DFT results

AuPtY2 [P21/m, no. 11]; r2SCAN; calculated band gap with spin-orbit coupling 0.00 eV
PtIrBr7 [C2/m]; r²SCAN+rVV10; volume 26.9 Å³/atom
InBiSr2O6 [P21/c, no. 14]; r2SCAN; nearest neighbours (Bi–O) 2.10 Å; nearest neighbours (In–O) 2.16 Å; nearest neighbours (Sr–O) 2.50 Å
Hg5SeS4 [P3m1]; r²SCAN+rVV10 (remark: without LO-TO splitting); highest zone-center phonon 285 cm-1
Pd5Zr3 [P4/mmm, no. 123]; PET-OMAD-S (machine-learned potential); elastic constant C44 47.14 GPa; Poisson's ratio (Hill average) 0.376; longitudinal speed of sound in a polycrystal 4.554 km/s; transverse speed of sound in a polycrystal 2.031 km/s; elastic Debye temperature 264.7 K
NpPbCsTe3 [P21/m, no. 11]; r²SCAN+rVV10; cohesive energy 3.78 eV/atom; density 6.28 g/cm³; formation energy with spin-orbit coupling -1.009 eV/atom
Ruddlesden–Popper Ti2Sr3O7, 2p3/2 core orbital of titanium; HSE06; binding energy from the valence band top 455.37 eV
melilite-type MnEu2Si2O7; HSE06; calculated band gap 2.14 eV
silver(100)/ML molybdenum ditelluride contact; r²SCAN+rVV10; unrelaxed work of separation 0.768 J/m²; spacing 2.80 Å; work function of the contact 4.36 eV
GaBiO3 [R3c, no. 161], hole carriers; r²SCAN + spin-orbit coupling; Seebeck coefficient at 300 K (doping 1e+18 per cm³) 752 μV/K; Seebeck coefficient at 300 K (doping 1e+19 per cm³) 554 μV/K; Seebeck coefficient at 300 K (doping 1e+20 per cm³) 358 μV/K; Seebeck coefficient at 300 K (doping 1e+21 per cm³) 174 μV/K
Ga2Pd5YLa [P4/mmm, no. 123]; r2SCAN; electrons per atom (filled shells, La 5d) 2.2; band centre from the Fermi level (filled shells, La 5d) -3.03 eV; electrons per atom (filled shells, La 4f) 0.2; band centre from the Fermi level (filled shells, La 4f) -2.81 eV; electrons per atom (filled shells, Y 4d) 1.7; band centre from the Fermi level (filled shells, Y 4d) -2.79 eV
MoCoIr2 [Cmcm]; r2SCAN; quadrupole coupling size (Co) 18.1 MHz; highest NQR line (Co) 3.77 MHz